Computed values

Q: What does SG4 give for BaSr3Cl4I4 (I4mm) (remark: doubtful)?
A: The hole eff. mass (directional harmonic avg.) is 0.648 m_e.

Q: What does r2SCAN+D3(BJ)+SOC give for CsScS2 (P63/mmc)?
A: The hole eff. mass (directional harmonic avg.) is 0.670 m_e.

Task: estimate the r2SCAN result for KAgO2 (Pmmm) (-2% isotropic strain within the (001) plane).
Answer: hole eff. mass (directional harmonic avg.) 1.698 m_e, strain energy per atom 5.949 meV atom⁻¹ and ⟨σ∥⟩ (tension positive) -2.879 GPa

Task: estimate the MS2 result for PbZnSe2 (I-42d).
Answer: hole eff. mass (directional harmonic avg.) 1.248 m_e

Q: What does PBEsol give for a nanosheet of In3GaTe4 (uniaxially strained by -1.5% along a shortest lattice vector)?
A: The hole eff. mass (directional harmonic avg.) is 0.230 m_e, the strain energy per atom is 1.325 meV atom⁻¹ and the uniaxial stress as force per unit width (positive for tension) is -0.716 N/m.

Q: What does GLLB-SC give for CdZn2S3 (P3m1) (+1.6% isotropic strain within the (11-20) plane)?
A: The hole eff. mass (directional harmonic avg.) is 0.512 m_e.

Q: What does rev-vdW-DF2 give for Pb2SnS3 (Amm2) ([001] axis strained uniaxially by -1.5%) (remark: doubtful)?
A: The hole eff. mass (directional harmonic avg.) is 0.317 m_e.

Task: estimate the HISS result for ZrSn3S7Se (Pm) (remark: doubtful).
Answer: hole eff. mass (directional harmonic avg.) 0.514 m_e

Q: What does N12 give for C8H8N18O8 (P-1) (-1% isotropic strain within the (001) plane)?
A: The hole eff. mass (directional harmonic avg.) is 5.736 m_e.

Task: estimate the HSE06 result for Si2CN4 (Aea2) (+1% strain along [010], no Poisson relaxation) (remark: doubtful).
Answer: hole eff. mass (directional harmonic avg.) 1.925 m_e

Task: estimate the r2SCAN+D3(BJ) result for HfSSe (C2/m) (at 1.5 GPa).
Answer: hole eff. mass (directional harmonic avg.) 0.535 m_e

Task: estimate the r2SCAN result for Li5PSe (P4/mmm) (remark: doubtful).
Answer: hole eff. mass (directional harmonic avg.) 0.476 m_e

Q: What does r2SCAN give for PbSnSSe (R3m) (remark: doubtful: the gap is so narrow that the bands may be inverted)?
A: The hole eff. mass (directional harmonic avg.) is 0.130 m_e.

Q: What does r2SCAN+rVV10 give for InGa4N5 (Cm) (P = 1.5 GPa)?
A: The hole eff. mass (directional harmonic avg.) is 0.356 m_e.

Q: What does r2SCAN+D3(BJ)-ATM give for RbLiPdF6 (P312) (remark: doubtful)?
A: The hole eff. mass (directional harmonic avg.) is 6.634 m_e.

Q: What does PBEsol give for RbYIn2Br6 (R3) (in the unit cell of RbYIn2Cl6)?
A: The hole eff. mass (directional harmonic avg.) is 0.970 m_e.

Q: What does r2SCAN+D3(BJ) give for As4SeS3Cl4 (Cm)?
A: The hole eff. mass (directional harmonic avg.) is 1.730 m_e and the Γ-point frequency of the computational cell's topmost phonon branch is 375.3 cm^-1.

Task: estimate the r2SCAN+D4 result for Li2Ba2SbBi (P-6m2).
Answer: hole eff. mass (directional harmonic avg.) 0.235 m_e

Q: What does r2SCAN+rVV10 give for CS14 (R-3m) (P = 2 GPa)?
A: The hole eff. mass (directional harmonic avg.) is 2.326 m_e.

Q: What does r2SCAN+rVV10 give for C6H4N2Se (P21/c) (P = 6 GPa)?
A: The hole eff. mass (directional harmonic avg.) is 2.813 m_e.

Task: estimate the r2SCAN result for In2GaAl3P6 (C222).
Answer: hole eff. mass (directional harmonic avg.) 0.294 m_e

Task: estimate the r2SCAN result for Cd3Be2SSe4 (R3m).
Answer: hole eff. mass (directional harmonic avg.) 0.428 m_e

Task: estimate the r2SCAN result for Ge9Si5 (R3m).
Answer: hole eff. mass (directional harmonic avg.) 0.139 m_e

Q: What does PBEsol give for InMnGaF6 (P312)?
A: The hole eff. mass (directional harmonic avg.) is 3.608 m_e, the Voigt–Reuss–Hill shear modulus is 11.51 GPa, the isotropic Young's modulus in the Voigt–Reuss–Hill (VRH) scheme is 31.29 GPa, the elastic stiffness coefficient c11 is 75.23 GPa, the elastic stiffness coefficient c12 is 49.09 GPa and the elastic stiffness coefficient c13 is 24.00 GPa.

Task: estimate the LDA result for SrMg5Sb4 (P-3m1).
Answer: hole eff. mass (directional harmonic avg.) 0.191 m_e

Task: estimate the AM05 result for B7N2P5 (I-4m2).
Answer: hole eff. mass (directional harmonic avg.) 0.309 m_e

Task: estimate the OFR2 result for AlGa4N5 (I4/m).
Answer: hole eff. mass (directional harmonic avg.) 0.570 m_e

Q: What does PBEsol give for Al11InP2Sb10 (Amm2)?
A: The hole eff. mass (directional harmonic avg.) is 0.281 m_e and the In6PSb5–Al6PSb5 mixing energy (Pmm2 endmembers as reference) is 0.945 meV atom⁻¹.

Task: estimate the EV93 result for SrRhO6Br (P312).
Answer: hole eff. mass (directional harmonic avg.) 2.061 m_e

Task: estimate the PBEsol result for Rb2AsCl5 (I4mm) (remark: doubtful).
Answer: hole eff. mass (directional harmonic avg.) 2.200 m_e

Task: estimate the r2SCAN result for LiInS2 (P-4m2).
Answer: hole eff. mass (directional harmonic avg.) 0.647 m_e

Task: estimate the SCAN result for Tl2AgIrCl6 (P-3m1).
Answer: hole eff. mass (directional harmonic avg.) 1.923 m_e